Calculated properties

* MgLaAuP2 (magnesium lanthanum gold phosphide) in P3m1: GGA-PBEsol unit-cell volume (5 atoms) 105.2 Å³
* Ga6P7H3 in R3: r²SCAN unit-cell volume (hexagonal axes) 874.6 Å³, number of atoms in the cell 48
* BaMnAgP in P4/nmm: r²SCAN unit-cell volume 191.1 Å³, number of atoms in the cell 8
* Pd2SSe in P-4m2: GGA-PBEsol unit-cell volume 79.31 Å³, number of atoms in the cell 4
* Mn5Al2Si3 (manganese aluminum silicide) in P4/nmm: r²SCAN unit-cell volume (Z = 8) 1076 Å³
* AlBN2 in P3m1: PET-OMat-S (machine-learned potential) unit-cell volume (4 atoms) 33.44 Å³
* NbGa in Cmcm: r2SCAN+SOC unit-cell volume (Z = 4) 131.8 Å³
* FeNi4 in P4/mmm: r²SCAN unit-cell volume 215.4 Å³, number of formula units Z 4
* NaGeH in P21/m: HSE unit-cell volume (Z = 2) 107.1 Å³
* Sr2Bi2O7 (strontium bismuth oxide) in Imma: HSE unit-cell volume 659.7 Å³, number of formula units Z 4
* Co4O(PO4)2Cl in C2: r2SCAN+U unit-cell volume 780.2 Å³, number of formula units Z 4
* Y-Pt compound Y4Pt3 in I-43d: r²SCAN unit-cell volume 661.9 Å³, number of formula units Z 4
* PbCO3 in R32: r²SCAN unit-cell volume (hexagonal axes) 223.9 Å³, number of formula units Z 3, volume per atom 14.93 Å³
* anatase TiO2 in I41/amd: CHGNet 0.3.0 (machine-learned potential) unit-cell volume (Z = 4) 140.6 Å³
* In2AlBi3 in I-4m2: r2SCAN+rVV10 unit-cell volume 429.0 Å³, number of atoms in the cell 12
* WNbGe2 (tungsten niobium germanide) in P-6m2: DFT-LDA unit-cell volume (Z = 1) 63.08 Å³
* Ta-Nb-W-Mo compound Ta2NbW2Mo2 in Amm2: PET-MAD-S 1.6 (machine-learned potential) unit-cell volume (Z = 4) 468.0 Å³
* V2Mo3Ge2Si in Ibam: GGA-PBE unit-cell volume 463.4 Å³, number of atoms in the cell 32, volume per atom 14.48 Å³
* Re-Fe-Ni compound ReFeNi2 in C2/m: r²SCAN unit-cell volume 1949 Å³, number of atoms in the cell 160, volume per atom 12.18 Å³
* Ag5MnSe5 (silver manganese selenide) in C2/m: r²SCAN unit-cell volume 474.5 Å³, number of formula units Z 2, volume per atom 21.57 Å³
* Ca-Pd-Ag compound CaPdAg in Imma: WC unit-cell volume 235.6 Å³, number of atoms in the cell 12
* CdHgZn4Se6 (cadmium mercury zinc selenide) in P3m1: r²SCAN unit-cell volume (12 atoms) 297.6 Å³, volume per atom 24.80 Å³
* Hf2ZrN (hafnium zirconium nitride) in Cmmm: HISS unit-cell volume (Z = 2) 141.3 Å³
* MgCaAl4O8 (magnesium calcium aluminum oxide) in F-43m: GGA-PBEsol unit-cell volume (Z = 4) 570.2 Å³, volume per atom 10.18 Å³
* InTi2C (indium titanium carbide) in R3m: HSE12 unit-cell volume (hexagonal axes, 12 atoms) 177.2 Å³, volume per atom 14.77 Å³
* KAlS2 (potassium aluminum sulfide) in I-4m2: GGA-PBE unit-cell volume (8 atoms) 185.8 Å³
* Ta-Ru compound TaRu5 in Amm2: HSE12s unit-cell volume (12 atoms) 166.0 Å³
* MgBe2Sb2 in P-3m1: PET-OMat-S (machine-learned potential) unit-cell volume 102.2 Å³, number of formula units Z 1, volume per atom 20.45 Å³
* MoFe3Al6Si2 in P4/nmm: r²SCAN unit-cell volume 312.5 Å³, number of formula units Z 2, volume per atom 13.02 Å³
* PbCu2SiS4 in Cc: r²SCAN unit-cell volume 664.6 Å³, number of formula units Z 4, volume per atom 20.77 Å³
* Zr-Ni-Al compound ZrNiAl in P-62m: PET-OMat-S (machine-learned potential) unit-cell volume (9 atoms) 144.1 Å³
* Pb2Zn3Se4Te in R3m: SevenNet-0 (machine-learned potential) unit-cell volume (hexagonal axes) 892.0 Å³, number of atoms in the cell 30